First-principles data

Q: What does HSE06+SOC give for CB electrons in MgHgSn$_{2}$As$_{4}$ (I$\bar{4}$)?
A: The (PF/τ)_max (900 K, abs(S) ≥ 100 μV/K) is 3.8 ×10¹⁰ W/(m K² s).

Q: What does DFT (r2SCAN) give for W3B2C2 (P63/mmc)?
A: The rigidity modulus is 230 GPa and the elastic modulus is 570 GPa.

Q: What does hybrid DFT (HSE06) give for the (0001) surface of La2ZnSnO6 (R-3) (ending in half a plane of Zn over LaO3, from the bulk band edges)?
A: The surface ionisation energy is 5.8 eV.

Task: estimate the r²SCAN+rVV10 result for Cs$_{2}$LiSrCl$_{5}$ (Cmc2$_{1}$).
Answer: average QTAIM atomic volume of Cs 37.7 Å^3, average QTAIM atomic volume of Li 3.8 Å^3, average QTAIM atomic volume of Sr 19.0 Å^3 and average QTAIM atomic volume of Cl 37.7 Å^3

Q: What does r²SCAN+rVV10 give for cubic C(111) deposited on trigonal B$_{2}$O$_{3}$(10$\bar{1}$1), fit 2?
A: The d$_{min}$ (film–substrate) is 1.41 Å.

Task: estimate the DFT (r2SCAN) result for AgCu$_{3}$O$_{4}$ (P4$_{2}$/m).
Answer: hydrostatic pressure coefficient of the energy gap -16.3 meV/GPa, computed change in band gap per unit volumetric strain 2.22 eV, computed derivative of the smallest direct gap with respect to ln V 2.67 eV, slope of ln(magnetic moment) vs. ln(volume) 0.50 and bulk modulus −V(∂P/∂V) 136 GPa

Q: What does r²SCAN+U give for CaV$_{2}$O$_{4}$ (P1)?
A: The bulk modulus B is 152 GPa.

Q: What does DFT (r2SCAN) give for the (1 0 $\bar{1}$) surface of Mo$_{3}$(OH)I$_{5}$ (C2/c)?
A: The surface energy γ is 0.4 J/m^2.

Q: What does DFT (r2SCAN) give for Ba$_{2}$S$_{3}$ (Cmc2$_{1}$)?
A: The relative permittivity ε$_{r}$ (electronic contribution, averaged over directions) is 5.163 and the long-wavelength refractive index n$_{∞}$ averaged over polarisation directions is 2.272.

Task: estimate the hybrid DFT (HSE06) result for $\mathrm{Sr_{Hf}}$–$\mathrm{Ca_{Hf}}$ in m-HfO$_{2}$ (remark: the host may rearrange around Ca_Hf–Sr_Hf(0); the host may rearrange around Ca_Hf(0); the host may rearrange around Sr_Hf(0)).
Answer: E$_{bind}$ (energy released on pairing) for $\mathrm{Ca_{Hf}}^{0}$ + $\mathrm{Sr_{Hf}}^{0}$ -> ($\mathrm{Ca_{Hf}}$-$\mathrm{Sr_{Hf}}$)$^{0}$ 0.61 eV

Q: What does DFT (r2SCAN) give for the (1 0 1) surface of Ta$_{5}$Fe (P4/mmm) (9.1 Å film)?
A: The D(E) averaged from about 0.2 eV below to about 0.2 eV above E$_{F}$ is 0.798 states/eV per atom, the spin polarisation of the electronic states near the Fermi level is -7.81 % and the largest on-site spin moment is 1.874 Bohr magnetons.

Q: What does DFT (r2SCAN) give for Ag$_{5}$Au$_{2}$ (I4/mmm) (+1% biaxial strain in the (100) plane)?
A: The atomic volume is 18 Å^3/atom.